formula & method & remark & Allen–Feldman thermal conductivity κAF at room temperature [W/m-K] & thermal diffusivity at room temperature [mm²/s] \\
\hline
a-Si₃₁.₃Ca₁₀.₄O₂₈.₅N₂₉.₇ & r²SCAN+rVV10 & a learned potential made the glass; this method failed its lab check; its conductivities tend to be low & 0.967 & 0.489 \\
amorphous Mg-doped SiO₂ (5 cation % Mg) & r²SCAN+rVV10 & a learned potential made the glass; this method failed its lab check; its conductivities tend to be low & 0.964 & 0.581 \\
amorphous Mg-doped SiO₂ (11 cation % Mg) & r²SCAN+rVV10 & a learned potential made the glass; this method failed its lab check; its conductivities tend to be low & 0.970 & 0.560 \\
amorphous germanium-silicon-antimony-tellurium (20 at.% Ge, 20 at.% Si, 29 at.% Sb and 31 at.% Te) & r²SCAN+rVV10 & a learned potential made the glass; this method failed its lab check; its conductivities tend to be low & 0.146 & 0.115 \\
a-La-Hf-O (cation ratio La:Hf = 62:38) & r²SCAN+rVV10 & a learned potential made the glass; this method failed its lab check; its conductivities tend to be low & 0.740 & 0.334 \\
amorphous C95H5 at 3.389 g/cm³ & r²SCAN+rVV10 & a learned potential made the glass; the glass is under strong stress; this method failed its lab check; its conductivities tend to be low & 2.62 & 1.33 \\
a-In-Sn-Zr-O (cation ratio In:Sn:Zr = 66:23:11) & r²SCAN+rVV10 & a learned potential made the glass; this method failed its lab check; its conductivities tend to be low & 0.827 & 0.333 \\
a-Si-Y-O (cation ratio Si:Y = 75:25) & r²SCAN+rVV10 & a learned potential made the glass; this method failed its lab check; its conductivities tend to be low & 0.777 & 0.412 \\
amorphous indium-germanium-selenium (13 at.% In, 22 at.% Ge and 65 at.% Se) & r²SCAN+rVV10 & a learned potential made the glass; this method failed its lab check; its conductivities tend to be low & 0.163 & 0.122 \\
amorphous Si52Al25Zr23 oxide & r²SCAN+rVV10 & a learned potential made the glass; this method failed its lab check; its conductivities tend to be low & 0.835 & 0.426 \\
amorphous Ge50Se31Te19 & r²SCAN+rVV10 & a learned potential made the glass; this method failed its lab check; its conductivities tend to be low & 0.191 & 0.133 \\
amorphous germanium-antimony-tellurium (45 at.% Ge, 25 at.% Sb and 30 at.% Te) & r²SCAN+rVV10 & a learned potential made the glass; this method failed its lab check; its conductivities tend to be low & 0.165 & 0.125 \\
a-Si₀.₂₈₉C₀.₃₇₃N₀.₃₃₇:H (17 at.% H, ρ = 2.138 g/cm³) & r²SCAN+rVV10 & a learned potential made the glass; this method failed its lab check; its conductivities tend to be low & 0.890 & 0.503 \\
amorphous Mg-doped In₂O₃ (8 cation % Mg) & r²SCAN+rVV10 & a learned potential made the glass; this method failed its lab check; its conductivities tend to be low & 0.806 & 0.322 \\
a-Al-B-Si-O (cation ratio Al:B:Si = 52:25:23) & r²SCAN+rVV10 & a learned potential made the glass; this method failed its lab check; its conductivities tend to be low & 0.939 & 0.468 \\